Compound & Symmetry & Theory & Result \\
\hline
Ca2PN3 & Cmc21 & r²SCAN & volume of the conventional unit cell (24 atoms) 330.0 Å³; volume per atom 13.75 Å³ \\
TaNbAsP & Cm & PET-MAD-S 1.6 (machine-learned potential) & volume of the conventional unit cell 266.7 Å³; number of formula units Z 4 \\
NaMn3(CO3)4 & R32 & r2SCAN+U & volume of the conventional unit cell (hexagonal axes, Z = 3) 641.4 Å³ \\
K2Li2SrP2 & R-3m & r²SCAN & volume of the conventional unit cell (hexagonal axes, 21 atoms) 624.2 Å³ \\
Sc2In3AlN6 & Cmmm & GGA-PBEsol & volume of the conventional unit cell (Z = 2) 275.5 Å³; volume per atom 11.48 Å³ \\
Sr2La2PtZnPb2 & P-4m2 & r²SCAN & volume of the conventional unit cell 239.3 Å³; number of atoms in the cell 8 \\
Mg3ZnSeTe3 & Cm & r²SCAN & volume of the conventional unit cell 489.0 Å³; number of formula units Z 2 \\
KNaCaHgBiP & Pmc2_1 & r2SCAN+rVV10 & volume of the conventional unit cell (12 atoms) 325.6 Å³ \\
W2TiSiC4 & P3m1 & PET-MAD-S 1.6 (machine-learned potential) & volume of the conventional unit cell 97.41 Å³; number of formula units Z 1; volume per atom 12.18 Å³ \\
BiRhTeO6 & P-31c & r²SCAN & volume of the conventional unit cell (18 atoms) 236.5 Å³ \\
Ca2Ir2Si2B & C2/m & r²SCAN & volume of the conventional unit cell 247.7 Å³; number of formula units Z 2 \\
Na4CoO3 & Cc & r2SCAN+U & volume of the conventional unit cell 464.0 Å³; number of atoms in the cell 32 \\
Al5P2As2Sb & C2 & MACE-MPA-0 (machine-learned potential) & volume of the conventional unit cell 464.6 Å³; number of formula units Z 2 \\
KTi2PbO6 & C2/c & MACE-MPA-0 (machine-learned potential) & volume of the conventional unit cell 658.6 Å³; number of formula units Z 4 \\
La3YLu2Se3S3 & Cm & r2SCAN+SOC & volume of the conventional unit cell (24 atoms) 576.5 Å³ \\
Y3GeTe2 & C2/m & PET-OMat-S (machine-learned potential) & volume of the conventional unit cell (Z = 4) 679.0 Å³; volume per atom 28.29 Å³ \\
YIrGe & Pnma & r²SCAN & volume of the conventional unit cell 224.0 Å³; number of atoms in the cell 12 \\
BiAuTe2 & R-3m & GGA-PBEsol & volume of the conventional unit cell (hexagonal axes) 462.6 Å³; number of formula units Z 3; volume per atom 38.55 Å³ \\
Mg4LaY & F-43m & WC & volume of the conventional unit cell (24 atoms) 630.2 Å³ \\
In4Te3 & Pnnm & HSE & volume of the conventional unit cell (Z = 4) 930.2 Å³; volume per atom 33.22 Å³ \\
HfWO4 & Pc & GGA-PBE & volume of the conventional unit cell 134.2 Å³; number of formula units Z 2; volume per atom 11.18 Å³ \\
Cu3In2GaS3Se3 & P31m & PET-MAD-S 1.6 (machine-learned potential) & volume of the conventional unit cell 265.7 Å³; number of atoms in the cell 12 \\
rock-salt GeSe & Fm-3m & LDA & volume of the conventional unit cell 168.1 Å³; number of formula units Z 4 \\
CoZn2WO6 & R3 & PBE+U & volume of the conventional unit cell (hexagonal axes, Z = 3) 335.4 Å³; volume per atom 11.18 Å³ \\